| crystal | symmetry | system | theory | result |
|---|---|---|---|---|
| CoGa₄Ru₃ | P4/mmm | - | PBEsol+DMFT at 600 K with a fixed double counting | smaller of the magnetic-ion shares of the valence and conduction band edge states in DMFT, taken as 0 when no gap exists or a wide band sets it 0.00 % |
| Ca3Pd7B2 | R-3m | - | PBEsol+DMFT at 600 K with a fixed double counting | smaller of the magnetic-ion shares of the valence and conduction band edge states in DMFT, taken as 0 when no gap exists or a wide band sets it 0.00 % |
| Co₃Mn₂Si | P6₃/mmc | double counting: fixed, bands: pbesol, kelvin: 600 | PBEsol+DMFT at 600 K with a fixed double counting | smaller of the magnetic-ion shares of the valence and conduction band edge states in DMFT, taken as 0 when no gap exists or a wide band sets it 0.00 %; average long-lived magnetic moment of the Mn atoms from DMFT 3.47 μ_B |
| BMnY | P4/nmm | - | PBEsol+DMFT at 600 K with a fixed double counting | smaller of the magnetic-ion shares of the valence and conduction band edge states in DMFT, taken as 0 when no gap exists or a wide band sets it 0.00 %; average long-lived magnetic moment of the Mn atoms from DMFT 1.16 μ_B |
| Hf3TiN4 | Cmmm | double counting: fixed, bands: pbesol, kelvin: 600 | PBEsol+DMFT at 600 K with a fixed double counting | smaller of the magnetic-ion shares of the valence and conduction band edge states in DMFT, taken as 0 when no gap exists or a wide band sets it 0.00 % |
| Al₂Co₃Fe₃Ta₃Zn | Imm2 | double counting: fixed, bands: pbesol, kelvin: 600 | PBEsol+DMFT at 600 K with a fixed double counting | smaller of the magnetic-ion shares of the valence and conduction band edge states in DMFT, taken as 0 when no gap exists or a wide band sets it 0.00 % |
| NbPd₈V₃ | Pmmm | double counting: fixed, bands: r2scan, kelvin: 600 | r²SCAN+DMFT at 600 K with a fixed double counting | smaller of the magnetic-ion shares of the valence and conduction band edge states in DMFT, taken as 0 when no gap exists or a wide band sets it 0.00 % |
| V4Pd21 | I4/m | double counting: fixed, bands: r2scan, kelvin: 600 | r²SCAN+DMFT at 600 K with a fixed double counting | smaller of the magnetic-ion shares of the valence and conduction band edge states in DMFT, taken as 0 when no gap exists or a wide band sets it 0.00 % |
| Al₂Be₇CoFe₂ | R3̄m | double counting: fixed, bands: r2scan, kelvin: 600 | r²SCAN+DMFT at 600 K with a fixed double counting | smaller of the magnetic-ion shares of the valence and conduction band edge states in DMFT, taken as 0 when no gap exists or a wide band sets it 0.00 % |
| Co₃CuGa₂Ti₂ | Pn3̄m | u: 4.5, double counting: fixed, bands: pbesol, kelvin: 600 | PBEsol+DMFT at 600 K with U = 4.5 eV and a fixed double counting | smaller of the magnetic-ion shares of the valence and conduction band edge states in DMFT, taken as 0 when no gap exists or a wide band sets it 0.00 % |
| Fe6SnSb | P-6m2 | double counting: fixed, bands: r2scan, kelvin: 600 | r²SCAN+DMFT at 600 K with a fixed double counting | smaller of the magnetic-ion shares of the valence and conduction band edge states in DMFT, taken as 0 when no gap exists or a wide band sets it 0.00 %; average long-lived magnetic moment of the Fe atoms from DMFT 1.80 μ_B |
| Fe₃Ge₂ | R3̄m | - | r²SCAN+DMFT at 600 K with a fixed double counting | smaller of the magnetic-ion shares of the valence and conduction band edge states in DMFT, taken as 0 when no gap exists or a wide band sets it 0.00 % |
| CoCr₃Ga₂ | P4/mmm | double counting: fixed, bands: pbesol, kelvin: 600 | PBEsol+DMFT at 600 K with a fixed double counting | smaller of the magnetic-ion shares of the valence and conduction band edge states in DMFT, taken as 0 when no gap exists or a wide band sets it 0.00 % |
| Nb₈O₂₅Tc₂ | I4̄ | double counting: fixed, bands: pbesol, kelvin: 600 | PBEsol+DMFT at 600 K with a fixed double counting | smaller of the magnetic-ion shares of the valence and conduction band edge states in DMFT, taken as 0 when no gap exists or a wide band sets it 0.00 % |
| CoCr₂O₄ spinel | - | u: 7.8, double counting: following, bands: pbesol, kelvin: 600 | PBEsol+DMFT at 600 K with U = 7.8 eV | smaller of the magnetic-ion shares of the valence and conduction band edge states in DMFT, taken as 0 when no gap exists or a wide band sets it 83 % |
| Co₃Ru | P6₃/mmc | double counting: fixed, bands: pbesol, kelvin: 600 | PBEsol+DMFT at 600 K with a fixed double counting | smaller of the magnetic-ion shares of the valence and conduction band edge states in DMFT, taken as 0 when no gap exists or a wide band sets it 0.00 % |
| C₃Ga₂Hf₂InMn₄ | Cmcm | double counting: fixed, bands: r2scan, kelvin: 600 | r²SCAN+DMFT at 600 K with a fixed double counting | smaller of the magnetic-ion shares of the valence and conduction band edge states in DMFT, taken as 0 when no gap exists or a wide band sets it 0.00 % |
| C₂Mn₅V | P2₁/m | double counting: fixed, bands: pbesol, kelvin: 600 | PBEsol+DMFT at 600 K with a fixed double counting | smaller of the magnetic-ion shares of the valence and conduction band edge states in DMFT, taken as 0 when no gap exists or a wide band sets it 0.00 % |
| Ge₂Ru₃V | P4/nmm | double counting: fixed, bands: r2scan, kelvin: 600 | r²SCAN+DMFT at 600 K with a fixed double counting | smaller of the magnetic-ion shares of the valence and conduction band edge states in DMFT, taken as 0 when no gap exists or a wide band sets it 0.00 % |